crystal, space group, system, method, result
manganese ferrocyanide, P-31m, -, r²SCAN, gap slope with pressure -36.5 meV/GPa; calculated gap slope with log volume 2.56 eV; calculated least direct gap slope with log volume 2.89 eV; log moment slope with log volume 0.14; hydrostatic bulk modulus 70.3 GPa
hexagonal delafossite copper scandium oxide, -, free carriers (electrons), r2SCAN + SOC, Seebeck coefficient at 600 K (doping 1e+18 per cm³) -718 μV/K; Seebeck coefficient at 600 K (doping 1e+19 per cm³) -521 μV/K; Seebeck coefficient at 600 K (doping 1e+20 per cm³) -327 μV/K; Seebeck coefficient at 600 K (doping 1e+21 per cm³) -159 μV/K
ordered Mg3In0.8Ga0.2, P4/mmm, -, r²SCAN, field gradient Vzz (Ga) 0.27 ×10²¹ V/m²; field gradient's asymmetry (Ga) 0.00; quadrupole coupling size (Ga) 1.11 MHz; highest NQR line (Ga) 0.555 MHz
LiAgH2F8, P-1, -, r2SCAN+rVV10, distance to the next valence band 0.14 eV
La-Mg compound LaMg2, P63/mmc, "(0001) facet, terminated by half a layer of La over 3 Mg", r²SCAN, work function 2.92 eV
MnPd4PtAs, P4/mmm, -, r²SCAN, mean interband ε2 from 800 to 2500 nm 32
Ta-Nb-Sn compound TaNb2Sn, Ama2, -, r²SCAN, states at the Fermi level per eV per atom of its element (Ta 5d) 1.40; states at the Fermi level per eV per atom of its element (Nb 4d) 1.41; states at the Fermi level per eV per atom of its element (Sn 5s) 0.030; states at the Fermi level per eV per atom of its element (Sn 5p) 0.27
niobium manganese iron boride Nb2MnFe5B2, P4/mbm, -, r²SCAN, states at the Fermi level per eV per atom of its element (Nb 4d) 0.46; states at the Fermi level per eV per atom of its element (Mn 3d) 0.65; states at the Fermi level per eV per atom of its element (Fe 3d) 0.87; states at the Fermi level per eV per atom of its element (B 2p) 0.13